{"formula": "Pd4Y3Ge4", "sg": "Immm", "xc": "DFT-r2SCAN", "average Bader volume per Y atom [Å^3]": 15.8, "average Bader volume per Pd atom [Å^3]": 21.3, "average Bader volume per Ge atom [Å^3]": 20.1}
{"formula": "In5PtCo4", "sg": "P4/mmm", "xc": "DFT-r2SCAN", "average Bader volume per Co atom [Å^3]": 14.1, "average Bader volume per Pt atom [Å^3]": 20.3, "average Bader volume per In atom [Å^3]": 16.2}